1. Fe3Co3Ga2 in Pmmm: DFT-r2SCAN avg. Bader charge (Fe) 0.18 e, avg. Bader charge (Co) -0.28 e, avg. Bader charge (Ga) 0.15 e
2. terbium bromide (Tb5Br8) in C2/m, no. 12: r2SCAN+rVV10 avg. Bader charge (Tb) 1.20 e, avg. Bader charge (Br) -0.75 e